First-principles data

NiAuCu2In2 (space group P3m1) / DFT (PBEsol) / volume of the unit cell (6 atoms) 89.91 Å³ / volume per atom 14.98 Å³
CdGe3I8 (space group R-3m) / DFT-LDA / volume of the unit cell (hexagonal axes) 1223 Å³ / number of atoms in the cell 36
trigonal ordered InSe₀.₇₅S₀.₂₅ (space group P3m1, no. 156) / r²SCAN+D3(BJ) / volume of the unit cell (8 atoms) 229.7 Å³
MnSnF6 (space group Fm-3m) / DFT (r2SCAN) (remark: not the ground state) / volume of the unit cell (Z = 4) 536.5 Å³ / volume per atom 16.77 Å³
trigonal ZnCd₅S₄Te₂ (space group P3m1, no. 156) / hybrid DFT (HSE06) / volume of the unit cell 331.3 Å³ / number of atoms in the cell 12
orthorhombic FeBiSr₂S₅ (space group Pnma, no. 62) / r²SCAN+rVV10 / volume of the unit cell 869.4 Å³ / number of atoms in the cell 36 / volume per atom 24.15 Å³
triclinic AuPSe₂ (space group P1, no. 1) / vdW-DF3-opt1 / volume of the unit cell 92.66 Å³ / number of atoms in the cell 4
cubic AlNiMoTa (space group F4̄3m, no. 216) / hybrid DFT (HSE06) / volume of the unit cell 233.5 Å³ / number of formula units Z 4 / volume per atom 14.60 Å³
delafossite GaCuO₂ (space group R3̄m, no. 166) / DFT (PBEsol) / volume of the unit cell (hexagonal axes, Z = 3) 131.3 Å³
trigonal Hg₄SSeTe₂ (space group P3m1, no. 156) / r²SCAN+SOC / volume of the unit cell 249.8 Å³ / number of formula units Z 1 / volume per atom 31.22 Å³
cubic ZrSiO₄ (space group F4̄3m, no. 216) / DFT (PBE) / volume of the unit cell 574.1 Å³ / number of formula units Z 4 / volume per atom 23.92 Å³
monoclinic Cd₃PbSe₄ (space group Cm, no. 8) / r²SCAN+rVV10 / volume of the unit cell (16 atoms) 456.4 Å³